Simulation summary

Formula; Symmetry; Case; Theory; Shear sound speed (polycrystalline) [km s⁻¹]; θ_D^el [K]
Sc4Ni3PdSb4; P-43m; -; DFT (PBEsol); 3.068; 380.6
ordered AlP0.5As0.5; P-4m2; +4.5% biaxial strain in the (001) plane; DFT (PBEsol); 3.712; 434.6
NaLi3F4; Pm-3m; -; DFT (PBEsol); 4.118; 642.9
Cs2RbCl3; P-3m1; -; PET-OMAD-S (machine-learned potential); 1.613; 167.8
Zn4SeO3; P-43m; -; PET-OMAD-S (machine-learned potential); 2.183; 305.2
ordered Na0.25Li0.75Cl; Pm-3m; -; DFT (PBEsol); 3.101; 391.2
InAl2P2As; P3m1; -; DFT (PBEsol); 3.224; 376.9
VMoN2; Imm2; -; r2SCAN meta-GGA; 5.534; 867.8